Ac2MnFeO6 in C2/m was studied in r²SCAN+U, where its magnetic moment equals 0.00 μB per formula unit.
LiF in R3m was studied in DFT (r2SCAN), where its net magnetic moment equals 0.00 μB per formula unit.
TiAl3-type VPd3 was studied in HISS (remark: other calculations of this phase find no net moment), where its net moment per formula unit equals 2.72 μB.
Within hybrid DFT (HSE06), Cu2GeO3 in Amm2 is found to have a total spin moment of 0.00 μB/formula unit.
Within r²SCAN+rVV10, LiBa4GaSb4 in Pban is found to have a total magnetic moment of 0.00 μB/formula unit.
Ti5MoIn2 in I4/mmm was studied in DFT (r2SCAN), where its magnetic moment per formula unit equals 0.00 μB.
Within PBE+U, Eu2ZnGa6Pb4 in I4/mmm (remark: another spin order may be lower) is found to have a magnetic moment per formula unit of 14.16 μB.
Within rVV10, GeCr2SiS6 in R3 (remark: not the ground state) is found to have a net magnetic moment of 6.0 μB per formula unit.
Ca2CoSn2 in C2/m was studied in DFT (r2SCAN), where its net magnetic moment equals 0.00 μB/formula unit.
Within DFT (r2SCAN), Mn5Ga2Si in I4/mmm (remark: the magnetic order is undecided) is found to have a net magnetic moment of 6.73 μB/formula unit.
TaRhSi in Pnma was studied in DFT (r2SCAN), where its total spin moment per formula unit equals 0.00 μB.
Pr2NiTiO6 in P2_1/c was studied in DFT (r2SCAN) (remark: 4f moments left out), where its net moment per formula unit equals 0.00 μB.
KNi4F12 in R3 was studied in r²SCAN+U, where its magnetic moment per formula unit equals 5.00 μB.
Na2MgNiF6 in Pc was studied in r²SCAN+U, where its total magnetic moment per formula unit equals 0.00 Bohr magnetons.
NaTa10Nb4W7Bi2 in P4/mmm was studied in DFT (r2SCAN), where its total magnetic moment per formula unit equals 0.00 μB.
Within DFT (r2SCAN), HfAuGa in F-43m is found to have a magnetic moment per formula unit of 0.00 μB.
Hf3Pd2CuInSn2 in P3m1 was studied in DFT (r2SCAN), where its net moment equals 0.00 μB/formula unit.
Within MS-B86bl, CrCu3Se4 in P-43m is found to have a magnetic moment of 1.00 μB per formula unit.
Within DFT (r2SCAN), Ga2SiO5 in Pnma is found to have a total magnetic moment of 0.00 μB/formula unit.
Within DFT (r2SCAN), Sr5Sn2Ge in I4/mmm (remark: the magnetic order is undecided) is found to have a net moment per formula unit of 0.38 μB.
Within DFT (r2SCAN), FeNi2 in I4/mmm is found to have a net moment per formula unit of 4.23 μB.
NbMnP in P21/m was studied in DFT (r2SCAN), where its net moment per formula unit equals 0.65 μB.
Ca3GaAs3 in Pnma was studied in DFT (r2SCAN), where its total magnetic moment per formula unit equals 0.00 Bohr magnetons.
Re3Co3Pt2 in Amm2 was studied in DFT (LDA) (remark: another spin order may be lower), where its magnetic moment equals 3.92 μB/formula unit.
Within HSEsol, LiSbS in P4/nmm is found to have a magnetic moment per formula unit of 0.00 μB.
Re4O in P-3m1 was studied in DFT (r2SCAN), where its magnetic moment equals 0.00 μB per formula unit.
Within DFT (PBEsol), Heusler Mn2VAl in Fm-3m is found to have a magnetic moment of 1.98 μB/formula unit.
Within hybrid DFT (HSE06), CuIn5S8 in F-43m is found to have a total magnetic moment of 0.00 μB/formula unit.
beta-pyrochlore CsOs2O6 was studied in hybrid DFT (HSE06), where its net moment equals 0.28 μB/formula unit.
Within DFT (r2SCAN), CsInCl2F2 in P4/mmm is found to have a total spin moment of 0.00 μB/formula unit.
CeLi2Zn3 in P6/mmm was studied in DFT (LDA) (remark: another spin order may be lower), where its total magnetic moment equals 0.88 μB/formula unit.
Tl2ScInCl6 in Fm-3m was studied in DFT (r2SCAN), where its magnetic moment per formula unit equals 0.00 μB.